{"compound": "V₆RhAu", "space_group": "No. 200", "method": "DFT-r2SCAN", "unscreened plasma energy of free electrons [eV]": 2.53, "lowest plasmon [eV]": 11.51, "plasmonic quality −ε1/ε2 at 633 nm": 0.25, "sunlight absorbed by an opaque piece [%]": 33, "daylight through a 10 nm film [%]": 13, "mean interband ε2 from 800 to 2500 nm": 66}
{"compound": "CoCrCl₆", "space_group": "No. 5", "method": "r2SCAN+U+rVV10", "mean Bader basin volume (Co) [Å³]": 8.6, "mean Bader basin volume (Cr) [Å³]": 9.0, "mean Bader basin volume (Cl) [Å³]": 25.5}
{"compound": "inverse perovskite Sc₃InC", "system": "conduction-band electrons", "method": "HSE06 + SOC", "Seebeck coefficient at 600 K (doping 1e+18 per cm³) [μV/K]": -28, "Seebeck coefficient at 600 K (doping 1e+19 per cm³) [μV/K]": -30, "Seebeck coefficient at 600 K (doping 1e+20 per cm³) [μV/K]": -46, "Seebeck coefficient at 600 K (doping 1e+21 per cm³) [μV/K]": -59}
{"compound": "Cs₂EuCl₄", "space_group": "No. 139", "method": "r2SCAN+rVV10", "mean Bader charge (Cs) [e]": 0.88, "mean Bader charge (Eu) [e]": 1.56, "mean Bader charge (Cl) [e]": -0.83}
{"compound": "KBa₃Ce₃PaAs₈", "space_group": "No. 166", "system": "temperature: 600, bands: hse06, carriers: holes, doping: 19", "method": "AMSET without the carriers' screening of phonons (r2SCAN's bands fitted to HSE06's, with spin-orbit coupling)", "Seebeck coefficient with 10¹⁹ holes per cm³ at 600 K by AMSET [μV/K]": 499, "peak power factor with holes at 600 K by AMSET [μW/(cm K²)]": 9.4, "peak power factor with holes at 600 K by AMSET along the best axis [μW/(cm K²)]": 9.7, "ratio of the best axis's peak power factor with holes at 600 K by AMSET to the worst axis's at that doping": 1.1, "peak figure of merit with holes at 600 K for an assumed lattice": 0.42}
{"compound": "Y₈PtTe₄Se₃", "space_group": "No. 166", "method": "r2SCAN+rVV10", "electrons per atom (filled shells, Y 4d)": 2.2, "band centre from the Fermi level (filled shells, Y 4d) [eV]": -3.18, "electrons per atom (filled shells, Pt 5d)": 8.8, "band centre from the Fermi level (filled shells, Pt 5d) [eV]": -3.87, "electrons per atom (filled shells, Te 5s)": 1.6, "band centre from the Fermi level (filled shells, Te 5s) [eV]": -12.58}
{"compound": "thortveitite-type Sc2Ge2O7", "space_group": "C2/m", "system": "Pb substituting for Sc, 12.5% Pb", "method": "DFT-r2SCAN", "net spin moment of the cell [μB]": 1, "largest spin moment on one atom [μB]": 0.196}
{"compound": "Au₄Sn₃Bi", "space_group": "No. 65", "method": "DFT-r2SCAN", "elastic constant (C44) [GPa]": 1.9, "elastic constant (C55) [GPa]": 56.8, "elastic constant (C66) [GPa]": 2.4}
{"compound": "TaW7", "space_group": "Im-3m", "system": "(110) surface", "method": "DFT-r2SCAN", "adsorption energy of H by r2SCAN [eV]": -0.94, "adsorption energy of Cl by r2SCAN [eV]": -2.09, "adsorption energy of H less that of Cl by r2SCAN [eV]": 1.16}
{"compound": "niobium diboride", "space_group": "No. 141", "method": "DFT-r2SCAN", "plasma energy (a) [eV]": 8.4, "plasma energy (c) [eV]": 7.9}
{"compound": "C₁₃H₁₁ClCuN₃", "space_group": "No. 36", "method": "r2SCAN+rVV10", "electron density of states mass [m_e]": 9.3, "effective density of conduction states at 300 K [per cm³]": 7.2e+20, "distance to the next conduction band [eV]": 0.16, "hole mass [m_e]": 9.6, "hole density of states mass [m_e]": 11, "effective density of valence states at 300 K [per cm³]": 9.6e+20}
{"compound": "La₂Pd₄InSi₃", "space_group": "No. 115", "method": "DFT-r2SCAN", "wavelength (dip in reflectance) [nm]": 390, "reflectance (dip in reflectance) [%]": 31}